Computed values

Compound & Space group & System & Functional & Remark & Result \\
\hline
Co5Ni4Ir & P1 & - & DFT (r2SCAN) & - & C11 369 GPa; C12 143 GPa; C13 203 GPa; C22 404 GPa; C23 150 GPa; C33 319 GPa \\
Sr15LaTa7TcO24N8 & P1 & - & r2SCANh & - & computed band-gap energy 1.42 eV \\
InNpBr4 & C2/c & - & r2SCAN+U & - & In 5s orbital occupancy per atom 1.9; centroid of the occupied In 5s PDOS (E_VBM = 0) -2.30 eV; In 5p orbital occupancy per atom 0.8; Np 6d orbital occupancy per atom 1.7; Np 5f orbital occupancy per atom 4.2; centroid of the occupied Np 5f PDOS (E_VBM = 0) -0.44 eV \\
Zr2S2SeTe & P3m1 & - & rVV10 & - & mean atomic volume 25.9 Å³/atom \\
Ni3Cu3Sn2 & Pmmm & - & PBEsol+SOC & - & density of states N(E) averaged over approximately EF ± 0.2 eV 0.539 states/eV per atom \\
HfAuZn11 & C2/m & - & DFT (r2SCAN) & - & minimum Zn–Zn interatomic distance 2.49 Å; shortest Au–Zn bond length 2.58 Å; shortest Hf–Zn bond length 3.05 Å \\
Sr6PdAu2N & P2_1/c & - & DFT (r2SCAN) & - & formation energy from the elements -0.61 eV atom⁻¹ \\
tetrabasic lead sulfate (Pb5O4(SO4)) & - & hydrogen in an interstitial position, at the allowed chemical potentials that minimize its formation energy & r2SCAN with HSE06 band edges & further charges may be stable & formation energy E_f of the defect with charge +1 for a Fermi level at the top of the valence band -1.49 eV; formation energy E_f of the defect with charge -1 for a Fermi level at the top of the valence band 4.13 eV \\